Computed values

Ba2SnGeN (space group P2_1/m); r2SCAN+rVV10; average Bader volume of Ba 28.9 Å³; average Bader volume of Sn 42.8 Å³; average Bader volume of Ge 24.5 Å³; average Bader volume of N 18.9 Å³
Ca2Bi2O2S3 (space group C2/m); DFT-r2SCAN; average Bader volume of Ca 13.5 Å³; average Bader volume of Bi 21.5 Å³; average Bader volume of O 16.7 Å³; average Bader volume of S 31.0 Å³
SrPtAl3 (space group Pnma); DFT-r2SCAN; average Bader volume of Sr 19.4 Å³; average Bader volume of Pt 38.9 Å³; average Bader volume of Al 14.7 Å³
ScNiAl3 (space group Pnma); DFT-r2SCAN; average Bader volume of Sc 12.7 Å³; average Bader volume of Ni 28.9 Å³; average Bader volume of Al 13.0 Å³
GaUCl5 (space group C2/c); r2SCAN+U; average Bader volume of Ga 26.1 Å³; average Bader volume of U 19.2 Å³; average Bader volume of Cl 34.9 Å³
Rb2GeS3 (space group C2/m); r2SCAN+rVV10; average Bader volume of Rb 28.8 Å³; average Bader volume of Ge 13.3 Å³; average Bader volume of S 36.2 Å³
Li2PdH5 (space group Cmcm); DFT-r2SCAN; average Bader volume of Li 3.5 Å³; average Bader volume of Pd 19.8 Å³; average Bader volume of H 9.1 Å³
NbCoP (space group Pnma); DFT-r2SCAN; average Bader volume of Nb 12.8 Å³; average Bader volume of Co 10.6 Å³; average Bader volume of P 14.6 Å³